DFT results

Ag$_{2}$HgGeS$_{4}$ (Pc) | r2SCANh | calculated band gap 1.52 eV
Fe$_{3}$Rh$_{4}$ (I4/mmm) | r2SCAN meta-GGA | real part ε$_{1}$ of the complex permittivity for 633 nm light -8.3 | imaginary part of the dielectric function at 633 nm 27
vanadium aluminum carbide (V$_{2}$AlC) (R$\bar{3}$m) | HSE06 hybrid DFT | DOS within ~0.2 eV of E$_{F}$ 0.682 states/eV per atom | average v$_{F}$ 3.082 10⁵ m/s
Ba2Cu5F14 (C2/c) | r2SCAN meta-GGA | C11 92.1 GPa | C12 60.9 GPa | C13 30.0 GPa | C22 118 GPa | C23 50.0 GPa | C33 87.8 GPa
Rb$_{2}$IF$_{5}$ (P$\bar{1}$) | r2SCAN shifted to the HSE06 gap | n(0) 1.54 | electronic dielectric constant 2.36 | real part of the complex refractive index at 589 nm 1.56 | long-wavelength Δn 0.184 | birefringence Δn at 589 nm 0.196 | reciprocal dispersive power 38
K$_{3}$InV$_{2}$Cl$_{9}$ (P$\bar{3}$m1) | r2SCAN+U+rVV10 | calculated band gap 0.12 eV
Ba5Bi2OSe (P4/mmm), electrons | r2SCAN + spin-orbit coupling (remark: The undoped crystal's own electrons and holes change the coefficient by 10 μV/K or more up to 10¹⁸ per cm³ at 600 K and up to 10¹⁹ at 900 K, and the second set's often at heavier doping and lower temperature too. Those values, of which some even have their sign reversed, hang on the gap, and on giving electrons and holes the same relaxation time. r2SCAN usually makes a gap too narrow. HSE06 gives these bands a gap of 0.44 eV) | Seebeck coefficient (1e+18 cm⁻³ doping, 600 K) -129 μV K⁻¹ | Seebeck coefficient (1e+19 cm⁻³ doping, 600 K) -240 μV K⁻¹ | Seebeck coefficient (1e+20 cm⁻³ doping, 600 K) -117 μV K⁻¹ | Seebeck coefficient (1e+21 cm⁻³ doping, 600 K) -81 μV K⁻¹
Fe$_{2}$GaGe (Fm$\bar{3}$m) | HSE06 hybrid DFT | lowest zone-center optical phonon frequency (negative if imaginary) 236.2 cm^-1